KYbAsO$_{4}$ [No. 148] / r2SCAN / hull distance: 159 meV atom⁻¹ / cohesion energy: 4.65 eV atom⁻¹ / DOS at E$_{F}$: 0.29 per eV per atom / γ$_{bare}$: 4.69 mJ/(mol K²) / ρ: 4.65 g/cm3 / formation energy with SOC: -2.199 eV atom⁻¹
Y-Zr-Pb compound YZrPb [No. 129] / r2SCAN / hull distance: 0.0 meV atom⁻¹ / cohesion energy: 4.78 eV atom⁻¹ / DOS at E$_{F}$: 0.60 per eV per atom / γ$_{bare}$: 4.26 mJ/(mol K²) / ρ: 7.96 g/cm3 / formation energy with SOC: -0.586 eV atom⁻¹